When amorphous Fe59P21Si20 is calculated with r2SCAN meta-GGA (remark: a learned potential made the glass), the density is 6.347 g/cm³, the mean coordination is 10.935, the mean bond length is 2.515 Å and the formation energy is -0.134 eV/atom.